Simulation summary

compound & space group & theory & result \\
\hline
cesium manganese sulfide (Cs$_{3}$MnS$_{3}$) & Cmce & r2SCAN+rVV10 & nearest neighbours (Mn–S) 2.25 Å; nearest neighbours (Cs–S) 3.37 Å \\
Sm3Sb5O12 & I-43m & r²SCAN & nearest neighbours (Sb–O) 1.96 Å; nearest neighbours (Sm–O) 2.30 Å \\
Ga2 Li2 Mg1 Pd2 Zn1 & P$\bar{4}$m2 & r²SCAN & nearest neighbours (Li–Ga) 2.60 Å; nearest neighbours (Li–Zn) 2.60 Å; nearest neighbours (Pd–Ga) 2.63 Å; nearest neighbours (Pd–Zn) 2.63 Å; nearest neighbours (Mg–Pd) 2.69 Å \\
Fe1 H2 Li1 O10 P2 V1 & P1 & r2SCAN+U & nearest neighbours (H–O) 0.97 Å; nearest neighbours (P–O) 1.52 Å; nearest neighbours (V–O) 1.87 Å; nearest neighbours (Li–O) 1.91 Å; nearest neighbours (Fe–O) 1.93 Å \\
Ti2RhSn & P4/mmm & r²SCAN & nearest neighbours (Rh–Sn) 2.83 Å; nearest neighbours (Ti–Ti) 2.83 Å \\
gallium telluride (GaTe) & R$\bar{3}$m & r2SCAN+rVV10 & nearest neighbours (Ga–Ga) 2.42 Å; nearest neighbours (Ga–Te) 2.67 Å \\
yttrium cobalt palladium carbide (Y$_{2}$CoPdC) & P4/mmm & r²SCAN & nearest neighbours (Co–C) 1.80 Å; nearest neighbours (Y–C) 2.48 Å; nearest neighbours (Y–Pd) 3.07 Å \\
Fe-Co-Ni compound Fe$_{3}$Co$_{3}$Ni$_{2}$ & Immm & r²SCAN & nearest neighbours (Fe–Ni) 2.39 Å; nearest neighbours (Co–Ni) 2.43 Å; nearest neighbours (Fe–Co) 2.45 Å \\
Mg4Pt2InSi & P-6m2 & r²SCAN & nearest neighbours (Pt–In) 2.57 Å; nearest neighbours (Pt–Si) 2.57 Å; nearest neighbours (Mg–Pt) 2.81 Å \\
Co1 Ga2 O6 Te1 & C2/c & r2SCAN+U & nearest neighbours (Ga–O) 1.82 Å; nearest neighbours (Te–O) 1.99 Å; nearest neighbours (Co–O) 2.03 Å \\
gadolinium vanadium boride (GdVB$_{4}$) & Pbam & r²SCAN & nearest neighbours (B–B) 1.76 Å; nearest neighbours (V–B) 2.29 Å; nearest neighbours (Gd–B) 2.64 Å \\
La-Ag-Sn compound LaAg$_{8}$Sn$_{3}$ & P3m1 & r²SCAN & nearest neighbours (Ag–Ag) 2.77 Å; nearest neighbours (Ag–Sn) 3.14 Å; nearest neighbours (La–Ag) 3.30 Å \\